Computed values

crystal & symmetry & system & experiment & method & remark & result \\
\hline
Zn$_{3}$Sr$_{3}$Ge$_{2}$ & Cmcm & - & - & r2SCAN & - & energy above the convex hull 65 meV per atom; energy of cohesion 2.67 eV per atom; D(E$_{F}$) 0.38 per eV per atom; bare linear specific-heat coefficient γ$_{b}$ 7.20 mJ/(mol K²); density ρ 4.78 g cm⁻³ \\
Sc3Pt2Zn9 & Immm & - & - & r2SCAN & - & energy above the convex hull 58 meV per atom; energy of cohesion 3.13 eV per atom; D(E$_{F}$) 0.43 per eV per atom; bare linear specific-heat coefficient γ$_{b}$ 14.1 mJ/(mol K²); density ρ 8.24 g cm⁻³; formation energy E$_{f}$ calculated with spin–orbit coupling (SOC) -0.507 eV per atom \\
2H-VS$_{2}$ & P6$_{3}$/mmc & - & - & PBEsol+DMFT & - & γ 12.003 mJ/(mol K²) \\
amorphous Si57Hf29Pb14 oxide & - & - & - & r²SCAN+rVV10 & a learned potential made the glass & S$_{vib}$(300 K) 2.21 k_B per atom; zero point energy E$_{ZP}$ 86.4 meV per atom \\
ZrTiSi & P4/nmm & (100) surface, 3.8 Å film & - & PBEsol+DMFT & - & γ 14.493 mJ/(mol K²) \\
Sr2CaGeO & P4/mmm & - & - & r2SCAN & - & energy above the convex hull 65 meV per atom; energy of cohesion 4.09 eV per atom; D(E$_{F}$) 0.009 per eV per atom; bare linear specific-heat coefficient γ$_{b}$ 0.10 mJ/(mol K²); density ρ 4.19 g cm⁻³ \\
CaB6 & Pm-3m & - & - & r2SCAN & - & C$_{v}$(50 K) 11.2 J/(mol K); C$_{v}$(100 K) 29.4 J/(mol K); C$_{v}$(200 K) 63.0 J/(mol K); C$_{v}$(298 K) 92.4 J/(mol K); C$_{v}$(600 K) 141.4 J/(mol K); C$_{v}$(1000 K) 161.0 J/(mol K) \\
ordered Cd$_{0.875}$Zn$_{0.125}$Te & F$\bar{4}$3m & - & - & r²SCAN+rVV10 & - & equilibrium volume at 300 K 33.91 A^3/atom; mass density at 300 K 5.73 g cm⁻³; B$_{static}$ 44 GPa; modulus of hydrostatic compression at a temperature of 0 K 43 GPa; modulus of hydrostatic compression at a temperature of 300 K 43 GPa; isobaric heat capacity at 300 K 48.8 J/(mol K) \\
TiFe & Pm-3m & - & standard entropy = 52.72 J/(mol K) (298 K) & r²SCAN, harmonic & - & r2SCAN ratio of the top to the bottom of the first phonon gap (1 if gapless) 1; vibrational zero-point energy at the r²SCAN level 46.3 meV per atom; harmonic vibrational entropy at 298 K from r2SCAN 45.4 J/(mol K) \\
Cu$_{9}$MgY$_{2}$ & R$\bar{3}$m & - & - & r2SCAN & - & energy above the convex hull 92 meV per atom; energy of cohesion 3.87 eV per atom; D(E$_{F}$) 0.48 per eV per atom; bare linear specific-heat coefficient γ$_{b}$ 13.6 mJ/(mol K²); density ρ 7.11 g cm⁻³ \\
Sc$_{2}$N & R$\bar{3}$m & - & - & r2SCAN & - & energy above the convex hull 53 meV per atom; energy of cohesion 5.70 eV per atom; D(E$_{F}$) 0.47 per eV per atom; bare linear specific-heat coefficient γ$_{b}$ 3.30 mJ/(mol K²); density ρ 3.57 g cm⁻³ \\
NiY$_{4}$Se$_{2}$S & P2/m & - & - & r2SCAN & - & energy above the convex hull 38 meV per atom; energy of cohesion 5.32 eV per atom; D(E$_{F}$) 0.45 per eV per atom; bare linear specific-heat coefficient γ$_{b}$ 8.56 mJ/(mol K²); density ρ 5.44 g cm⁻³ \\
La$_{4}$GeAs$_{2}$Te & P2/m & - & - & r²SCAN+rVV10 & - & energy above the convex hull 28 meV per atom; energy of cohesion 5.34 eV per atom; D(E$_{F}$) 0.15 per eV per atom; bare linear specific-heat coefficient γ$_{b}$ 2.88 mJ/(mol K²); density ρ 6.11 g cm⁻³; formation energy E$_{f}$ calculated with spin–orbit coupling (SOC) -1.643 eV per atom \\
Hf$_{3}$Sc & Pmmn & - & - & r2SCAN & - & energy above the convex hull 10 meV per atom; energy of cohesion 5.77 eV per atom; D(E$_{F}$) 0.68 per eV per atom; bare linear specific-heat coefficient γ$_{b}$ 6.40 mJ/(mol K²); density ρ 10.64 g cm⁻³; formation energy E$_{f}$ calculated with spin–orbit coupling (SOC) 0.003 eV per atom \\
Ca2Ir2ZnIn3 & Cm & - & - & r2SCAN & - & energy above the convex hull 39 meV per atom; energy of cohesion 3.88 eV per atom; D(E$_{F}$) 0.46 per eV per atom; bare linear specific-heat coefficient γ$_{b}$ 8.64 mJ/(mol K²); density ρ 8.42 g cm⁻³; formation energy E$_{f}$ calculated with spin–orbit coupling (SOC) -0.487 eV per atom \\
Ti$_{2}$Hf$_{2}$O & P4/mmm & - & - & PBEsol+DMFT & - & γ 9.985 mJ/(mol K²) \\
TiHf$_{2}$C$_{3}$ & P$\bar{3}$m1 & - & - & r2SCAN & - & energy above the convex hull 40 meV per atom; energy of cohesion 7.72 eV per atom; D(E$_{F}$) 0.13 per eV per atom; bare linear specific-heat coefficient γ$_{b}$ 1.80 mJ/(mol K²); density ρ 10.4 g cm⁻³; formation energy E$_{f}$ calculated with spin–orbit coupling (SOC) -1.011 eV per atom \\
EuVO4 & I41/amd & - & - & r2SCAN & - & C$_{v}$(50 K) 20.4 J/(mol K); C$_{v}$(100 K) 54.0 J/(mol K); C$_{v}$(200 K) 93.0 J/(mol K); C$_{v}$(298 K) 112.8 J/(mol K); C$_{v}$(600 K) 136.8 J/(mol K); C$_{v}$(1000 K) 144.6 J/(mol K) \\
Co & Fm$\bar{3}$m & - & Co (P63/mmc): Sommerfeld coefficient = 4.5 mJ/(mol K²) & PBEsol+DMFT & - & γ 10.88 mJ/(mol K²) \\
In$_{2}$YCa$_{2}$ & Pnma & - & - & r2SCAN & - & energy above the convex hull 42 meV per atom; energy of cohesion 3.12 eV per atom; D(E$_{F}$) 0.55 per eV per atom; bare linear specific-heat coefficient γ$_{b}$ 6.50 mJ/(mol K²); density ρ 4.55 g cm⁻³ \\
InBa$_{8}$Ge$_{2}$ & C2/m & - & - & r2SCAN & - & energy above the convex hull 58 meV per atom; energy of cohesion 2.82 eV per atom; D(E$_{F}$) 0.32 per eV per atom; bare linear specific-heat coefficient γ$_{b}$ 8.4 mJ/(mol K²); density ρ 4.62 g cm⁻³ \\
Al$_{2}$CuCr & P4/mmm & - & - & r2SCAN & - & energy above the convex hull 55 meV per atom; energy of cohesion 3.82 eV per atom; D(E$_{F}$) 0.46 per eV per atom; bare linear specific-heat coefficient γ$_{b}$ 4.32 mJ/(mol K²); density ρ 5.19 g cm⁻³ \\
L10 PtNi & P4/mmm & +1.2% biaxial strain in the (100) plane & unstrained Pt0.5Ni0.5 (alloy, disordered fcc, Fm-3m): Sommerfeld coefficient = 12.81 mJ/(mol K²) (polycrystal, disordered, low-temperature specific heat) & PBEsol+DMFT & - & γ 15.050 mJ/(mol K²) \\
NiBi2 & C2/m & - & - & r²SCAN+rVV10 & - & C$_{v}$(50 K) 42.3 J/(mol K); C$_{v}$(100 K) 62.1 J/(mol K); C$_{v}$(200 K) 71.1 J/(mol K); C$_{v}$(298 K) 73.2 J/(mol K); C$_{v}$(600 K) 74.4 J/(mol K); C$_{v}$(1000 K) 74.7 J/(mol K) \\